DFT results

| formula | symmetry | theory | net magnetic moment [μB per formula unit] |
|---|---|---|---|
| AgCuO | Cmme, No. 67 | r2SCAN+U | 0.00 |
| TiSe | P-6m2, No. 187 | r2SCAN+D4 | 0.00 |
| Ra3Bi4O12 | P4/mmm | GGA-PBEsol | 0.00 |
| Rb₂BaGeTe₄ | P2₁2₁2, No. 18 | r2SCAN+rVV10 | 0.00 |
| K₂CuTaS₄ | Fddd, No. 70 | r²SCAN | 0.00 |
| Co₄I₃Br₉ | R32, No. 155 | r2SCAN+rVV10 | 0.00 |
| SrPd₂As₂ | I4/mmm, No. 139 | r²SCAN | 0.00 |
| half-Heusler VRuSb | - | GGA-PBE | 0.00 |